r2SCAN with HSE06 band edges predicts that interstitial Ca (Ca_i) in B2Ca3N4 (Pnnm, #58) (remark: further charges may be stable) has a (2+/1+) defect level above the top of the valence band of 3.45 eV, a (2+/1+) defect level below the bottom of the conduction band of 0.12 eV, a (1+/0) defect level above the top of the valence band of 3.54 eV and a (1+/0) defect level below the bottom of the conduction band of 0.03 eV.
HSE06 hybrid DFT predicts that Se on O's site in amorphous HfO2 (mean over sites) (remark: this method failed its lab check; a learned potential made the glass) has a (2+/1+) defect level above the top of the valence band of 3.09 eV, a (2+/1+) defect level below the bottom of the conduction band of 2.53 eV, a (1+/0) defect level above the top of the valence band of 1.90 eV, a (1+/0) defect level below the bottom of the conduction band of 3.72 eV, a (0/1-) defect level above the top of the valence band of 4.98 eV and a (0/1-) defect level below the bottom of the conduction band of 0.64 eV.
r2SCAN with HSE06 band edges predicts that interstitial Pb (Pb_i) in O3PbTi (C2/c, #15) (remark: further charges may be stable) has a (2+/1+) defect level above the top of the valence band of 2.30 eV, a (2+/1+) defect level below the bottom of the conduction band of 1.56 eV, a (1+/0) defect level above the top of the valence band of 2.77 eV, a (1+/0) defect level below the bottom of the conduction band of 1.08 eV, a (0/2-) defect level above the top of the valence band of 3.12 eV and a (0/2-) defect level below the bottom of the conduction band of 0.73 eV.
r2SCAN with HSE06 band edges gives a substitutional Fe impurity at the Ca site (FeCa) in Ca5N6Si2 (C2/m, #12) (atomic position 4i: 0.09, 0, 0.71) a (1-/2-) defect level above the top of the valence band of 3.64 eV.
HSE06 hybrid DFT gives a vacancy on the Ga sublattice (VGa) in GaNOZn (Pca21, #29) (remark: further charges may be stable) a (1-/2-) defect level above the top of the valence band of 2.36 eV.
DD-RSH-CAM predicts that Y on Ce's site in CeHf3O8 (P-1) has a (1+/0) defect level above the top of the valence band of 0.92 eV, a (1+/0) defect level below the bottom of the conduction band of 5.01 eV, a (0/1-) defect level above the top of the valence band of 1.61 eV and a (0/1-) defect level below the bottom of the conduction band of 4.32 eV.
r2SCAN with HSE06 band edges predicts that substitutional Se (SeSi) in diamond cubic Si (remark: further charges may be stable) has a (2+/1+) defect level above the top of the valence band of 0.43 eV, a (2+/1+) defect level below the bottom of the conduction band of 0.72 eV, a (1+/0) defect level above the top of the valence band of 0.86 eV and a (1+/0) defect level below the bottom of the conduction band of 0.28 eV. When Si (Fd-3m) is measured, the defect level below the conduction band is 0.3067 eV (for Se, double donor, neutral centre (0/+), isolated, ground state 1s(A1)), the defect level below the conduction band is 0.3066 eV (for Se, double donor, first donor level (0/+), optical, optical absorption) and the defect level below the conduction band is 306.7 meV (for Se, donor, optical ionisation energy).
HSE06 hybrid DFT gives Al on the Tb site (AlTb) in AlSe5Sr2Tb (Cmc21, #36) (remark: further charges may be stable; 4f levels left out) a (2+/0) defect level above the top of the valence band of 0.08 eV and a (2+/0) defect level below the bottom of the conduction band of 2.38 eV.
HSE06 hybrid DFT predicts that a substitutional Br impurity at the S site (BrS) in pyrite-type CdS2 (Pa-3, #205) has a (1+/0) defect level above the top of the valence band of 0.29 eV, a (1+/0) defect level below the bottom of the conduction band of 1.91 eV, a (0/1-) defect level above the top of the valence band of 0.57 eV and a (0/1-) defect level below the bottom of the conduction band of 1.63 eV.
r2SCAN with HSE06 band edges predicts that a substitutional Li impurity at the Mg site (LiMg) in MgO6Sr2Te (C2/m, #12) has a (0/1-) defect level above the top of the valence band of 0.91 eV and a (0/1-) defect level below the bottom of the conduction band of 3.68 eV.
HSE06 hybrid DFT predicts that the Mo-vacancy pair (MoW–VSe) in 2H-Se2W has a (0/1-) defect level above the top of the valence band of 0.93 eV and a (0/1-) defect level below the bottom of the conduction band of 0.52 eV.
r2SCAN with HSE06 band edges gives a substitutional Mg impurity at the Y site (MgY) in y-O7Si2Y2 (remark: further charges may be stable) a (0/1-) defect level above the top of the valence band of 1.84 eV and a (0/1-) defect level below the bottom of the conduction band of 5.23 eV.